Ni2MnO4 [Cmmm, orthorhombic] was studied in r²SCAN, where its energy of formation equals -1.5 eV per atom.
ordered Hg0.75Cd0.25Cl [C2/m, monoclinic] was studied in r2SCAN+D4, where its energy of formation equals -0.8 eV per atom.
ThScMn4 [Cmc21, orthorhombic] was studied in r²SCAN, where its energy of formation equals -0.1 eV per atom.
ordered GaAs0.75Sb0.25 [I-42m, tetragonal] was studied in MS2 (remark: doubtful: it includes the strain energy of another functional's geometry), where its energy of formation equals -0.3 eV per atom.
Within r²SCAN, Zr2Nb2Pb2C3 [P-3m1, trigonal] is found to have an energy of formation of -0.6 eV per atom.
K4VBr6 [Im-3m, cubic] was studied in r2SCAN+U, where its energy of formation equals -1.7 eV per atom.
Within r²SCAN, LuPtSn [Pnma, orthorhombic] is found to have an energy of formation of -1.1 eV per atom.
Within r²SCAN, NiCu [I41/amd, tetragonal] (remark: doubtful: it includes the strain energy of another functional's geometry) is found to have an energy of formation of 0.1 eV per atom.
ThRe2Ge2 [I4/mmm, tetragonal] was studied in r²SCAN, where its energy of formation equals -0.2 eV per atom.
ZrNb2NiB4 [Pmmm, orthorhombic] was studied in r²SCAN, where its energy of formation equals -0.8 eV per atom.
Within r2SCAN+rVV10, Sr2PbI6 [R-3m, rhombohedral] is found to have an energy of formation of -1.5 eV per atom.
Within r2SCAN+rVV10, AuSnAs [P213, cubic] is found to have an energy of formation of -0.1 eV per atom.